Calculations on monoclinic KBiCrCl$_6$ (space group C2/c, No. 15) with r2SCAN+U+rVV10 yield a mean Bader basin volume V$_{Bader}$ of K of 21.7 Å3, a mean Bader basin volume V$_{Bader}$ of Bi of 20.6 Å3, a mean Bader basin volume V$_{Bader}$ of Cr of 11.7 Å3 and a mean Bader basin volume V$_{Bader}$ of Cl of 34.1 Å3. Calculations on the 151Eu Mössbauer spectrum of Na3EuBr6 (space group R3) with r2SCAN+rVV10 yield a Eu isomer shift δ (vs. EuF$_3$) of -1.5 mm/s. With r2SCAN+rVV10, we obtain for Nb2SeS2 (space group C2221) a ferromagnetic stabilization energy relative to the lowest competing magnetic order of -17 meV per magnetic atom. Calculations on orthorhombic TiRu$_7$ (space group Cmm2, No. 35) with r2SCAN yield a volume per atom of 13.7 Å^3/atom.